* Al3Zn (Pm-3m): DFT-r2SCAN cell volume V (Z = 1) 62.72 Å³
* Mo2SSe3 (P3m1): GFN1-xTB (tight binding) (remark: doubtful: it relaxed to a cell whose proportions differ from the given one's by over 8%) unit-cell volume 117.6 Å³, number of formula units Z 1